- trigonal Al8 Mg1 N2 O18 [P-3]: r2SCAN+rVV10 unit cell volume 279.3 Å³, number of formula units Z 1
- tetragonal Ce1 Cu2 P2 [I4/mmm]: PBEsol unit-cell volume 154.6 Å³, number of formula units Z 2